Simulation summary

HSEsol gives ordered Al1.5In0.5O3 (C2/m) (remark: doubtful: it includes the strain energy of another functional's geometry) an energy of mixing from Al2O3 and In2O3 in the P63/mmc structure of 87.07 meV/atom.